Calculated properties

Q: What does DFT-LDA give for lead titanium tin oxide (Pb2TiSnO6) (#99) (remark: doubtful: it relaxed to a cell whose proportions differ from the given one's by over 8%)?
A: The unit cell volume is 127.1 Å³ and the number of atoms in the cell is 10.

Q: What does r²SCAN+rVV10 give for manganese thorium iodide (MnThI6) (#146)?
A: The volume of the unit cell (hexagonal axes) is 982.6 Å³ and the number of atoms in the cell is 24.

Task: estimate the DFT-LDA result for orthorhombic zinc monoantimonide.
Answer: conventional cell volume (Z = 8) 375.3 Å³

Q: What does r2SCAN meta-GGA give for BaMg4CdP4 (P-3m1)?
A: The conventional cell volume (10 atoms) is 225.8 Å³.

Q: What does r2SCAN meta-GGA give for strontium lutetium silicide (Sr2LuSi6) (#141)?
A: The unit cell volume is 765.0 Å³, the number of formula units Z is 4 and the volume per atom is 21.25 Å³.

Task: estimate the r²SCAN+rVV10 result for potassium platinum telluride (K2PtTe2) (#71).
Answer: volume of the unit cell 317.6 Å³ and number of formula units Z 2

Task: estimate the DFT (PBE) result for indium gallium aluminum nitride (In2GaAlN4) (#6).
Answer: cell volume V 108.6 Å³ and number of formula units Z 1

Q: What does r2SCAN meta-GGA give for AlOF (aluminum oxyfluoride) (#62)?
A: The cell volume is 370.4 Å³, the number of formula units Z is 12 and the volume per atom is 10.29 Å³.